First-principles data

Within r²SCAN+rVV10, Na3Tm2BiTe6 in C2/m is found to have a cell volume (24 atoms) of 744.0 Å³.
Within PBEsol, at 300 K with vibrations, on the crystal relaxed again in that, scheelite-type gadolinium lithium fluoride is found to have a cell volume of 301.0 Å³, a number of atoms in the cell of 24 and a volume per atom of 12.54 Å³.
silicon dioxide (SiO2) in Ima2 was studied in PBE+D3, where its cell volume (Z = 8) equals 431.4 Å³ and its volume per atom equals 17.98 Å³.
Within PBE, CoCuAl4 in P4/mmm is found to have a cell volume of 93.89 Å³ and a number of atoms in the cell of 6.
Within r²SCAN+SOC, Sc4PAsBi2 in P2/m is found to have a cell volume of 184.1 Å³ and a number of formula units Z of 1.
Rb2HgSnTe4 in I-42m was studied in HSE06, where its cell volume (Z = 2) equals 605.4 Å³.
rock-salt lead(II) telluride was studied in LDA, where its cell volume (Z = 4) equals 258.0 Å³.
Within r2SCAN, NaLiTa2S6 in Cmmm is found to have a cell volume of 406.6 Å³, a number of atoms in the cell of 20 and a volume per atom of 20.33 Å³.